Calculated properties

PBEsol predicts that TiAl2Si [I-4m2] has a cell volume V of 116.3 Å³ and a number of atoms in the cell of 8. r2SCAN+U predicts that CrV2O4 [I41/amd] has a unit-cell volume (28 atoms) of 298.5 Å³ and a volume per atom of 10.66 Å³. r2SCAN+D3(BJ)-ATM predicts that HfSnS4 [P2/m] has a unit cell volume of 138.6 Å³ and a number of formula units Z of 1. SCAN gives Pt2CuAl [I4/mmm] a cell volume V (Z = 2) of 106.6 Å³. r2SCAN+U predicts that SrNiO2 [Pmmn] has a volume of the unit cell of 105.2 Å³ and a number of formula units Z of 2. PBEsol predicts that TaNbAs2 [Pc] has a unit-cell volume of 136.7 Å³ and a number of formula units Z of 2. rVV10 predicts that InBNP [P-6m2] has a cell volume V (Z = 1) of 72.85 Å³ and a volume per atom of 18.21 Å³. r2SCAN+rVV10 predicts that Pb3Bi2Te6 [R-3m] has a unit cell volume (hexagonal axes) of 1139 Å³, a number of formula units Z of 3 and a volume per atom of 34.52 Å³. PBE predicts that Ba3LaBi2 [P4/mmm] has a volume of the conventional unit cell of 514.2 Å³ and a number of atoms in the cell of 12. r2SCAN+U gives PdTi2O6 [P42/mnm] a volume of the unit cell of 189.9 Å³ and a number of formula units Z of 2. r2SCAN+U predicts that LiFeAlF6 [P4_2nm] has a volume of the conventional unit cell of 189.0 Å³, a number of atoms in the cell of 18 and a volume per atom of 10.50 Å³. rigid-ion Morse (force field) gives Mg2SiGeO6 [Cm] a unit cell volume of 197.9 Å³, a number of atoms in the cell of 20 and a volume per atom of 9.896 Å³. PET-OMat-S (machine-learned potential) gives Zr6IrBiSb [P-6] a unit cell volume of 201.8 Å³ and a number of formula units Z of 1. r2SCAN gives barium rhodate [P6_3/mmc] a unit-cell volume of 142.9 Å³, a number of formula units Z of 2 and a volume per atom of 14.29 Å³. r2SCAN gives UScTc2 [P4/mmm] a volume of the conventional unit cell of 71.88 Å³, a number of atoms in the cell of 4 and a volume per atom of 17.97 Å³. CHGNet 0.3.0 (machine-learned potential) predicts that CdMgS2 [Cmc21] has a unit cell volume of 367.8 Å³, a number of formula units Z of 4 and a volume per atom of 22.99 Å³. rSCAN predicts that rock-salt potassium hydride has a unit-cell volume (Z = 4) of 179.6 Å³. PBE gives KInSe2 [I-42d] a unit-cell volume (16 atoms) of 547.2 Å³. bond-order (force field) gives Cd2ZnTe3 [P3m1] a unit cell volume (Z = 1) of 190.6 Å³. PET-OMat-S (machine-learned potential) predicts that ZrTi2N3 [C2/m] has a cell volume V (24 atoms) of 253.0 Å³. SevenNet-0 (machine-learned potential) gives Zn2Sn2P3Sb [P1] a conventional cell volume of 201.6 Å³ and a number of atoms in the cell of 8. BEEF-vdW gives Cs2MnF2I4 [I4/mmm] a conventional cell volume of 742.6 Å³, a number of atoms in the cell of 18 and a volume per atom of 41.26 Å³. MACE-MPA-0 (machine-learned potential) gives KCu4Se3 [P4/mmm] a unit cell volume of 163.0 Å³ and a number of atoms in the cell of 8. rev-vdW-DF2 predicts that NbSn2PtTe8 [P2/m] has a cell volume V of 352.6 Å³ and a number of formula units Z of 1. r2SCAN+U gives MoReO6 [P4/nmm] a unit cell volume (Z = 2) of 215.8 Å³. r2SCAN gives Cs2Ge4O7 [P-3m1] a unit cell volume of 243.9 Å³, a number of formula units Z of 1 and a volume per atom of 18.76 Å³. PBEsol gives CaZrF6 [C2/m] a unit-cell volume (Z = 2) of 308.2 Å³. PET-OMat-S (machine-learned potential) gives Ag6NAs [P-6m2] a unit-cell volume (8 atoms) of 140.8 Å³. r2SCAN predicts that BeGa2S4 [I-4] has a volume of the conventional unit cell (14 atoms) of 268.7 Å³. PBE gives Mg8Ni4B [Fd-3m] a unit cell volume of 1690 Å³ and a number of formula units Z of 8. MACE-MPA-0 (machine-learned potential) predicts that TiFeH2 [Cmmm] has a volume of the conventional unit cell (Z = 4) of 118.6 Å³. r2SCAN predicts that Au12In3Sb [Fmm2] has a unit cell volume (64 atoms) of 1197 Å³.